Computed values

- orthorhombic Se2Si, F on the Se site (F_Se): r²SCAN+rVV10 with HSE06 band edges zero-phonon line for electron capture in charge state +1 1.48 eV
- BeMgSe2 (space group I-42d, no. 122), Li on the Mg site (Li_Mg): r²SCAN with HSE06 band edges (remark: further charges may be stable) zero-phonon line for electron capture in charge state 0 2.86 eV, relaxation energy E_rel (electron capture, initial charge 0) 0.52 eV, mean phonon energy ħω for electron capture at q = 0 40 meV, lower limit of the Huang-Rhys parameter for electron capture at q = 0 12.9, classical barrier for nonradiative electron capture in the 0 charge state 2.64 eV, free-to-bound emission peak (radiative electron capture, initial q = 0) 2.34 eV
- Ag2CdSiTeSe3 (space group Cm), P on Si's site: r²SCAN+rVV10 with HSE06 band edges (remark: further charges may be stable) ZPL position for hole capture by a center of charge -1 0.83 eV, Franck-Condon shift d_FC for capture of a hole by a center of charge -1 0.52 eV
- Y4Al2O9 (space group P21/c), Mg on Al's site, site 4e at 0.35 0.68 0.89: r²SCAN with HSE06 band edges zero-phonon line for electron capture in charge state 0 4.51 eV, relaxation energy E_rel (electron capture, initial charge 0) 1.52 eV, mean phonon energy ħω for electron capture at q = 0 59 meV, lower limit of the Huang-Rhys parameter for electron capture at q = 0 25.7, classical barrier for nonradiative electron capture in the 0 charge state 1.47 eV, free-to-bound emission peak (radiative electron capture, initial q = 0) 2.99 eV
- Na2Ca3Si6O16 (space group P-1), Na on Ca's site, site 2i at 0.47 0.62 0.62: r²SCAN with HSE06 band edges (remark: further charges may be stable) zero-phonon line for electron capture in charge state 0 4.28 eV, relaxation energy E_rel (electron capture, initial charge 0) 1.47 eV, mean phonon energy ħω for electron capture at q = 0 72 meV, lower limit of the Huang-Rhys parameter for electron capture at q = 0 20.5, classical barrier for nonradiative electron capture in the 0 charge state 1.33 eV, free-to-bound emission peak (radiative electron capture, initial q = 0) 2.80 eV
- Pb5Zr4TiO15 (space group Cm), Ti vacancy: r²SCAN with HSE06 band edges (remark: further charges may be stable) zero-phonon line for electron capture in charge state 0 2.84 eV, relaxation energy E_rel (electron capture, initial charge 0) 1.20 eV, mean phonon energy ħω for electron capture at q = 0 105 meV, classical barrier for nonradiative electron capture in the 0 charge state 0.56 eV, free-to-bound emission peak (radiative electron capture, initial q = 0) 1.64 eV, spectral width of the emission at T = 300 K (e⁻ capture, initial q = 0) 0.85 eV
- LiNbO3-type ZnTiO3 (space group R3c), interstitial O: r²SCAN with HSE06 band edges zero-phonon line for electron capture in charge state -1 2.54 eV, relaxation energy E_rel (electron capture, initial charge -1) 1.34 eV, mean phonon energy ħω for electron capture at q = -1 67 meV, lower limit of the Huang-Rhys parameter for electron capture at q = -1 20.0, classical barrier for nonradiative electron capture in the -1 charge state 0.27 eV, free-to-bound emission peak (radiative electron capture, initial q = -1) 1.19 eV
- O6Pb2TiZr (space group R3m, no. 160), Co on the Ti site (Co_Ti): r²SCAN with HSE06 band edges (remark: further charges may be stable) zero-phonon line for electron capture in charge state 0 3.01 eV, relaxation energy E_rel (electron capture, initial charge 0) 0.63 eV, mean phonon energy ħω for electron capture at q = 0 66 meV, free-to-bound emission peak (radiative electron capture, initial q = 0) 2.37 eV, spectral width of the emission at T = 300 K (e⁻ capture, initial q = 0) 0.52 eV
- double perovskite Ca2MgO6W, O monovacancy (V_O), on the 4e position, fractional coordinates 0.26, 0.72, 0.45: r²SCAN with HSE06 band edges (remark: further charges may be stable) ZPL position for hole capture by a center of charge +1 3.65 eV, average phonon energy ⟨ħω⟩ for hole trapping at a defect of charge +1 56 meV, free-to-bound emission peak (radiative hole capture, initial q = +1) 2.41 eV
- AgMoO6P (space group P21/c, no. 14), O monovacancy (V_O), on the 4e position, fractional coordinates 0.04, 0.16, 0.76: r²SCAN with HSE06 band edges ZPL position for hole capture by a center of charge +1 1.78 eV, Franck-Condon shift d_FC for capture of a hole by a center of charge +1 0.87 eV, average phonon energy ⟨ħω⟩ for hole trapping at a defect of charge +1 91 meV, classical barrier for nonradiative hole capture in charge state +1 0.24 eV, free-to-bound emission peak (radiative hole capture, initial q = +1) 0.91 eV, PL FWHM (300 K, hole capture, initial charge +1) 0.68 eV
- Li5O6Re (space group C2/m, no. 12), N on the O site (N_O), crystallographic site 4i, (x, y, z) = (0.27, 0, 0.73): r²SCAN with HSE06 band edges zero-phonon line for electron capture in charge state 0 1.87 eV, relaxation energy E_rel (electron capture, initial charge 0) 1.21 eV, mean phonon energy ħω for electron capture at q = 0 55 meV, lower limit of the Huang-Rhys parameter for electron capture at q = 0 22.1, classical barrier for nonradiative electron capture in the 0 charge state 0.09 eV
- Ca3Ga2N4 (space group C2/c), Ga on N's site, site 8f at 0.12 0.33 0.02: r²SCAN with HSE06 band edges (remark: further charges may be stable) ZPL position for hole capture by a center of charge -1 1.77 eV, Franck-Condon shift d_FC for capture of a hole by a center of charge -1 0.60 eV, average phonon energy ⟨ħω⟩ for hole trapping at a defect of charge -1 47 meV, lower limit of the Huang-Rhys parameter for hole capture at q = -1 12.7, classical barrier for nonradiative hole capture in charge state -1 0.58 eV, free-to-bound emission peak (radiative hole capture, initial q = -1) 1.17 eV